Computed values

At the r2SCAN+rVV10 level, Ir1 Ni2 Se6 (C2/m, monoclinic) shows a D(E_F) with spin-orbit interaction of 0.26 per eV per atom.
According to r²SCAN, Au6 Rh1 Sr12 (R-3, rhombohedral) has a D(E_F) with spin-orbit interaction of 0.50 per eV per atom.
According to r²SCAN, Hf1 Zn17 Zr1 (R3m, rhombohedral) has a D(E_F) with spin-orbit interaction of 0.22 per eV per atom and a cohesive energy E_c including the spin-orbit interaction of 2.08 eV atom⁻¹.
According to r2SCAN+rVV10, RhSnS4 (P2/m) has a D(E_F) with spin-orbit interaction of 0.41 per eV per atom.